r2SCAN+rVV10 gives C10H10Cl4MnN2 (space group C2/c) a bulk modulus of 28 GPa. r2SCAN meta-GGA gives Pb2NiUS5 (space group Cmc21) a site moments (Ni) of 1.17 μB and a site moments (U) of -1.60 μB.